DFT (PBE) predicts that Ga$_{2}$CrSe$_{4}$ in I$\bar{4}$, #82 has a volume of the unit cell of 364.8 Å³ and a number of atoms in the cell of 14.